| compound | space group | case | theory | remark | result |
|---|---|---|---|---|---|
| intermetallic Mn<sub>4</sub>Co<sub>2</sub>Bi | Cmcm, no. 63 | - | r²SCAN | - | E<sub>f</sub> -0.06 eV per atom |
| Na<sub>2</sub>InBiCl<sub>6</sub> (sodium indium bismuth chloride) | R3, no. 146 | - | PBEsol | - | cell volume per atom 28.5 A^3/atom |
| LaAgGa | Imm2 | - | r²SCAN | - | unscreened Drude plasma frequency ħω_p 2.62 eV; unscreened plasma energy (minimum over polarisation directions) 2.43 eV; lowest plasmon energy 12.19 eV; plasmonic figure of merit −ε′/ε″ at 633 nm 0.12; solar absorptance α<sub>s</sub> (opaque) 43 %; T<sub>vis</sub> of a 10 nm film 23 % |
| Ge1 Ir1 Se4 | C2/m, no. 12 | - | r²SCAN+rVV10 | - | calculated E<sub>gap</sub> with SO coupling 0.00 eV |
| Zn3SiO | Imma | - | LDA | - | DOS near E<sub>F</sub> (about ±0.2 eV) 0.176 states/eV per atom |
| Cd1 Cu2 Se2 Si1 Te2 | Fmm2, no. 42 | temperature: 300 | HSE06 | - | κ<sub>L</sub> along c at 300 K (HSE06, phonon BTE) 2.63 W/(m K) |
| Rb<sub>2</sub>NiO<sub>2</sub> (rubidium nickel oxide) | I4/mmm, no. 139 | - | r²SCAN | - | calculated band gap E<sub>g</sub> 1.80 eV |
| intermetallic MgZn<sub>5</sub> | P6/mmm, no. 191 | - | r²SCAN | - | Fermi-level density of states 0.30 per eV per atom |
| Cs2HI | P4/mbm | -0.5% biaxial strain in the (001) plane | r²SCAN | - | unit cell dimension a 8.847 Å; cell length c 4.368 Å; ρ 3.825 g cm⁻³; average nearest-neighbour interatomic distance 3.303 Å; d<sub>min</sub>(H–first shell) 3.095 Å; maximum distance from H to its first-shell neighbors 3.095 Å |
| BaGa2GeSe6 | P1 | - | r²SCAN+rVV10 | - | E<sub>f</sub> -0.98 eV per atom |
| Cs3BiV2O8 | P-3m1 | - | r²SCAN with spin–orbit coupling | - | valence-band spin splitting Δ<sub>v</sub> 0.00 meV; coefficient α of the SOC-induced valence-band spin splitting 0.00 eV Å; SOC-induced conduction-band spin splitting 0.00 meV; spin-splitting coefficient α for conduction electrons 0.00 eV Å |
| intermetallic NiPb<sub>2</sub>Bi<sub>2</sub> | P4bm, no. 100 | - | r²SCAN | - | ρ 10.98 g cm⁻³; signed distance to the hull of all other phases (positive above) 83 meV/atom; E<sub>coh</sub> per atom 2.91 eV per atom; density of states at the Fermi level 0.46 per eV per atom |
| Li6Au | Cmcm | (130) surface | PBEsol | - | work function Φ 3.10 eV |
| intermetallic HfRuSn | P-62m, no. 189 | - | r²SCAN | - | V<sub>zz</sub> at the Hf nucleus 11.4 ×10²¹ V/m²; EFG asymmetry (Hf) 0.47; absolute value of the nuclear quadrupole coupling constant of hafnium 926 MHz; highest-frequency Hf NQR line 194 MHz; V<sub>zz</sub> at the Sn nucleus 16.5 ×10²¹ V/m²; EFG asymmetry (Sn) 0.08 |
| Ge2N3H | Cmc21 | - | r²SCAN shifted to the HSE06 gap | - | threshold energy for direct absorption of 1 per micrometer 4.80 eV; calculated absorption onset relative to the band gap 0.25 eV; threshold energy for direct absorption of 10 per micrometer 5.54 eV; α<sub>dir</sub>(589 nm) 0.00 per μm; ideal PCE at 0.5 μm absorber thickness (direct transitions only) 0.0 % |
| Cu<sub>2</sub>ZnZrSe<sub>4</sub> (copper zinc zirconium selenide) | I-42m, no. 121 | - | LAK | doubtful: it includes the strain energy of another functional's geometry | E<sub>f</sub> -0.80 eV per atom |